DFT results

compound; symmetry; method; remark; result
HfTi₂C; Cmmm, no. 65; LDA; -; "cell volume (8 atoms) 117.9 Å³; volume per atom 14.74 Å³"
La₃YZr₄O₁₄; R3̄m, no. 166; SevenNet-0+D3(BJ) (machine-learned potential); -; unit cell volume (hexagonal axes, 66 atoms) 934.4 Å³
TaNbMoP₃; R3, no. 146; SevenNet-0 (machine-learned potential); -; "cell volume (hexagonal axes) 279.6 Å³; number of atoms in the cell 18"
HgAlPSe; R3m, no. 160; WC; -; "unit cell volume (hexagonal axes) 287.2 Å³; number of formula units Z 3"
SrMnSO₂; P4/mmm, no. 123; PBE; not the ground state; "cell volume V 73.61 Å³; number of formula units Z 1"
yttrium orthotantalate; P4̄m2, no. 115; PBEsol; -; "cell volume V 67.47 Å³; number of formula units Z 1"
RbTlCa₂Re₂O₁₀; P4/nmm, no. 129; r2SCAN; -; "unit cell volume 603.2 Å³; number of formula units Z 2"
Ni₂AgAl₃; P2/m, no. 10; PBEsol; -; unit cell volume (6 atoms) 78.41 Å³
C₁₅H₁₈Cl₂S₂; C2/c, no. 15; r²SCAN+rVV10; -; "cell volume V 1468 Å³; number of formula units Z 4"
SrGeN₂; P4/nmm, no. 129; MACE-MPA-0 (machine-learned potential); -; unit cell volume (Z = 2) 114.5 Å³
BiMo6Se8; R-3; r2SCAN; -; "volume of the unit cell (hexagonal axes, Z = 3) 951.7 Å³; volume per atom 21.15 Å³"
MoCo₄Al₅; P4/mmm, no. 123; HISS; -; "unit-cell volume 116.5 Å³; number of formula units Z 1; volume per atom 11.65 Å³"
FeGa₄In; I4/mcm, no. 140; PET-OMat-S (machine-learned potential); -; conventional cell volume (24 atoms) 425.5 Å³
Sc₄In₃N₇; Cm, no. 8; PBEsol; -; "unit cell volume (28 atoms) 330.7 Å³; volume per atom 11.81 Å³"
TaNbRu₆; P4/mmm, no. 123; PBEsol; -; "unit cell volume 114.4 Å³; number of formula units Z 1"
AgCo₃; Pm3̄m, no. 221; PET-OMat-S (machine-learned potential); -; "volume of the conventional unit cell (4 atoms) 50.38 Å³; volume per atom 12.60 Å³"